Crystal; Space group; Method; Volume [Å³ per atom]
trigonal Ti3WAl2C2; P3m1, no. 156; PET-MAD-S 1.6 (machine-learned potential); 13.6